Calculated properties

## Pb3HfTi2O9 (#123)
MACE-MPA-0 (machine-learned potential) results
unit-cell volume (Z = 1): 198.2 Å³

## WNi2 (#139)
WC results
volume of the conventional unit cell: 72.47 Å³
number of atoms in the cell: 6
volume per atom: 12.08 Å³

## BiScO4 (#109)
r²SCAN results
unit cell volume (24 atoms): 311.0 Å³

## Rb2Ac2SeS3 (R3m)
r2SCAN+rVV10 results
volume of the conventional unit cell (hexagonal axes, 24 atoms): 799.2 Å³

## Ga3AsS3 (#8)
r2SCAN+rVV10 results
unit-cell volume: 300.3 Å³
number of formula units Z: 2
volume per atom: 21.45 Å³

## Ti3Cu5 (P4/mmm)
GGA-PBEsol results
conventional cell volume: 105.8 Å³
number of formula units Z: 1
volume per atom: 13.23 Å³

## MoO2(TeO3) (#4)
r2SCAN+rVV10 results
conventional cell volume (14 atoms): 195.9 Å³
volume per atom: 13.99 Å³

## Al5PAs4 (#160)
GGA-PBEsol results
volume of the conventional unit cell (hexagonal axes): 672.2 Å³
number of formula units Z: 3

## NaNiCrF6 (#146)
GGA-PBE results
cell volume V (hexagonal axes): 345.1 Å³
number of formula units Z: 3

## 3C-SiC
r²SCAN results
conventional cell volume (Z = 4): 82.58 Å³

## Al3B5As8 (#8)
LDA results
cell volume (32 atoms): 542.1 Å³

## AlCl3 (#12)
PBE+D3(BJ) results
volume of the unit cell (Z = 4): 359.7 Å³

## CaH2F4 (#70)
PET-MAD-S 1.6 (machine-learned potential) results
cell volume (56 atoms): 589.3 Å³

## Hf4CN3 (#139)
r²SCAN results
cell volume: 187.5 Å³
number of formula units Z: 2
volume per atom: 11.72 Å³

## Y3Zn2In (#123)
LDA results
cell volume (Z = 1): 132.8 Å³
volume per atom: 22.14 Å³

## CsHg4As3 (P4/mmm)
r²SCAN results
unit cell volume: 227.3 Å³
number of formula units Z: 1

## TaNbCN (Cm)
GGA-PBE results
cell volume (Z = 4): 179.9 Å³

## BaCu3AsS (#156)
r²SCAN results
cell volume (Z = 1): 142.3 Å³

## ordered Ca2AsBr0.5I0.5 (#166)
r²SCAN results
volume of the conventional unit cell (hexagonal axes): 712.0 Å³
number of atoms in the cell: 24

## Ga3B2NAs4 (R3m)
SCAN+rVV10 results
volume of the unit cell (hexagonal axes): 495.7 Å³
number of formula units Z: 3

## MgGeBi2 (I-42d)
r2SCAN+rVV10 results
conventional cell volume (Z = 4): 542.4 Å³

## ordered Sn0.25Si0.25Ge0.5S2 (#5)
PET-OMat-S (machine-learned potential) results
unit cell volume (24 atoms): 616.8 Å³

## Cu3AgGe2Se2Te4 (#1)
r²SCAN results
unit cell volume (12 atoms): 312.8 Å³

## SrMnSb2 (#129)
LDA results
unit-cell volume (Z = 2): 201.1 Å³